Simulation summary

Q: What does r2SCAN give for C49 TiSi2?
A: The elongation of the equilibrium shape is 1.03, the flatness of the equilibrium shape is 1.06, the share of the equilibrium shape on its main form of face is 24 %, the mean surface energy of the equilibrium shape is 1.69 J/m², the formation energy of a 5 nm particle is -0.360 eV per atom and the sphericity of the equilibrium shape is 0.96.

Q: What does r2SCAN give for ScNiGa (C2/m)?
A: The elongation of the equilibrium shape is 1.07, the flatness of the equilibrium shape is 1.201, the share of the equilibrium shape on its main form of face is 26 %, the mean surface energy of the equilibrium shape is 1.47 J/m², the formation energy of a 5 nm particle is -0.439 eV per atom and the sphericity of the equilibrium shape is 0.93.

Q: What does r²SCAN+rVV10 give for Bi4As2Se3 (P-3m1)?
A: The elongation of the equilibrium shape is 1, the flatness of the equilibrium shape is 3.06, the share of the equilibrium shape on its main form of face is 60 %, the mean surface energy of the equilibrium shape is 0.31 J/m², the formation energy of a 5 nm particle is -0.148 eV per atom and the sphericity of the equilibrium shape is 0.746.

Task: estimate the r2SCAN result for GdGaO3 (Pnma).
Answer: elongation of the equilibrium shape 1.07, flatness of the equilibrium shape 1, share of the equilibrium shape on its main form of face 57 %, mean surface energy of the equilibrium shape 1.42 J/m², formation energy of a 5 nm particle -2.811 eV per atom and sphericity of the equilibrium shape 0.931

Q: What does r²SCAN+rVV10 give for chalcopyrite CdSiAs2?
A: The elongation of the equilibrium shape is 1, the flatness of the equilibrium shape is 1, the share of the equilibrium shape on its main form of face is 54 %, the mean surface energy of the equilibrium shape is 0.79 J/m², the formation energy of a 5 nm particle is -0.037 eV per atom and the sphericity of the equilibrium shape is 0.92.

Task: estimate the r2SCAN result for NaSc5Ir4Ag2 (P4/nmm).
Answer: elongation of the equilibrium shape 1, flatness of the equilibrium shape 4.82, share of the equilibrium shape on its main form of face 71 %, mean surface energy of the equilibrium shape 0.65 J/m², formation energy of a 5 nm particle -0.654 eV per atom and sphericity of the equilibrium shape 0.61

Q: What does r²SCAN+rVV10 give for Er4BTe3 (Cmmm)?
A: The elongation of the equilibrium shape is 1.03, the flatness of the equilibrium shape is 1.026, the share of the equilibrium shape on its main form of face is 66 %, the mean surface energy of the equilibrium shape is 0.73 J/m², the formation energy of a 5 nm particle is -1.108 eV per atom and the sphericity of the equilibrium shape is 0.82.

Q: What does r2SCAN give for Ca2Hf7O16 (R-3)?
A: The elongation of the equilibrium shape is 1.19, the flatness of the equilibrium shape is 1, the share of the equilibrium shape on its main form of face is 80 %, the mean surface energy of the equilibrium shape is 1.13 J/m², the formation energy of a 5 nm particle is -3.618 eV per atom and the sphericity of the equilibrium shape is 0.847.